{"formula": "tetragonal intermetallic In8Ga5Sn", "sg": "No. 82", "xc": "DFT-r2SCAN", "density of states at the Fermi level [per eV per atom]": 0.42}
{"formula": "orthorhombic intermetallic V2Mn3Ga", "sg": "No. 65", "xc": "DFT-r2SCAN", "density of states at the Fermi level [per eV per atom]": 0.40}
{"formula": "monoclinic Ba2Sr3LaTe6 (barium strontium lanthanum telluride)", "sg": "No. 12", "xc": "r2SCAN+rVV10", "density of states at the Fermi level [per eV per atom]": 0.26}
{"formula": "CeNiSn3", "sg": "Cmmm", "xc": "DFT-r2SCAN", "density of states at the Fermi level [per eV per atom]": 0.35}